{"compound": "BaGaGeH", "space_group": "P3m1", "system": "mobile holes (h⁺)", "method": "r²SCAN + SOC", "remark": "The undoped crystal's own electrons and holes change the coefficient by 10 μV/K or more up to 10¹⁸ per cm³ at 600 K and up to 10¹⁹ at 900 K, and the second set's often at heavier doping and lower temperature too. Those values, of which some even have their sign reversed, hang on the gap, and on giving electrons and holes the same relaxation time. r2SCAN usually makes a gap too narrow. HSE06 gives these bands a gap of 0.81 eV", "(PF/τ)_max (300 K) [×10¹⁰ W/(m K² s)]": 8.4, "(PF/τ)_max (600 K) [×10¹⁰ W/(m K² s)]": 35, "(PF/τ)_max (900 K) [×10¹⁰ W/(m K² s)]": 68}